| formula | symmetry | system | method | frequency ω at which the normalized cumulative κ<sub>L</sub> of 100 nm grains reaches 50% [cm-1] | frequency ω at which the normalized cumulative κ<sub>L</sub> of 100 nm grains reaches 90% [cm-1] |
|---|---|---|---|---|---|
| monoclinic NiGa<sub>2</sub>CrO<sub>6</sub> | #15 | T = 600 K | r2SCAN+U | 88 | 224 |
| cubic AgAlCr<sub>4</sub>Se<sub>8</sub> | #216 | T = 300 K | r²SCAN | 48 | 127 |